DFT results

Crystal & Space group & Theory & Remark & Result \\
\hline
orthorhombic ZnSb & - & r2SCAN meta-GGA & - & conventional cell volume 391.2 Å³; number of formula units Z 8 \\
ScYO3 & R-3c, #167 & DFT (PBEsol) & doubtful & volume of the conventional unit cell (hexagonal axes, Z = 6) 414.3 Å³; volume per atom 13.81 Å³ \\
MgHgTe2 & I-42d, #122 & r²SCAN+SOC & - & cell volume V 550.8 Å³; number of formula units Z 4; volume per atom 34.43 Å³ \\
MgMoF6 & C2/m, #12 & r²SCAN+D3(BJ)-ATM & - & cell volume V (16 atoms) 202.5 Å³ \\
Sr3Zn2P4 & C2/m & r2SCAN meta-GGA & - & conventional cell volume 412.6 Å³; number of formula units Z 2 \\
L21 YCu2In & - & r2SCAN meta-GGA & - & unit-cell volume (Z = 4) 287.0 Å³ \\
Fe2Co2PtAu3 & P4mm, #99 & EAM (force field) & - & unit cell volume 109.6 Å³; number of atoms in the cell 8; volume per atom 13.70 Å³ \\
SrCa2Hg3 & P-3m1, #164 & DFT (PBEsol) & - & volume of the conventional unit cell (6 atoms) 164.1 Å³ \\